Calculated properties

According to r²SCAN, In₇Pt₄La₃ (C2/m) has a ratio of the second-greatest to the greatest of the three principal plasma energies of 0.64, a share of sunlight that a flat surface absorbs of 38 %, a transmittance of daylight through a film 10 nm thick of 27 %, a plasmonic quality −ε1/ε2 at 633 nm of 0.43, a reflectance at 633 nm of 62 % and a contrast of the reflectance between polarisations at 633 nm of 2 points.

At the r²SCAN level, MnCu₂Ge (I4/mmm) shows a ratio of the second-greatest to the greatest of the three principal plasma energies of 0.98, a share of sunlight that a flat surface absorbs of 33 %, a transmittance of daylight through a film 10 nm thick of 28 %, a plasmonic quality −ε1/ε2 at 555 nm of 0.39, a reflectance at 555 nm of 58 % and a contrast of the reflectance between polarisations at 555 nm of 18 points.